Calculated properties

| Crystal | Space group | Theory | Result |
|---|---|---|---|
| niobium palladium carbide (Nb3Pd4C3) | P3 | r2SCAN | unit cell volume 1030 Å³; number of formula units Z 8 |
| In4Ga2AsP5 | Cm | MACE-MPA-0 (machine-learned potential) | conventional cell volume 604.0 Å³; number of atoms in the cell 24 |
| LiCdPS3 | Cc | r2SCAN | cell volume 507.1 Å³; number of atoms in the cell 24; volume per atom 21.13 Å³ |
| HgAlBSnO6 | R3 | HSE06 | unit cell volume (hexagonal axes) 357.9 Å³; number of atoms in the cell 30; volume per atom 11.93 Å³ |
| In2Ge2Te7 | Fd-3m | PBEsol | volume of the conventional unit cell 2724 Å³; number of formula units Z 8 |
| vacancy-ordered double perovskite Cs2SnBr6 | Fm-3m | HSE06 | unit-cell volume 1383 Å³; number of formula units Z 4 |
| beta-CuCNS | R3m | PBEsol | unit-cell volume (hexagonal axes, 12 atoms) 199.2 Å³ |
| magnesium palladium silicide (Mg2Pd3Si) | R-3m | PET-MAD-S 1.6 (machine-learned potential) | volume of the conventional unit cell (hexagonal axes) 289.9 Å³; number of formula units Z 3; volume per atom 16.11 Å³ |